First-principles data

r2SCAN+rVV10 run on CsNaS (space group P4/nmm) finished: average Bader volume of Cs = 38.3 Å^3, average Bader volume of Na = 9.6 Å^3, average Bader volume of S = 40.6 Å^3
r2SCAN run on CaAgZn (space group Imm2) finished: average Bader volume of Ca = 14.9 Å^3, average Bader volume of Ag = 28.2 Å^3, average Bader volume of Zn = 22.5 Å^3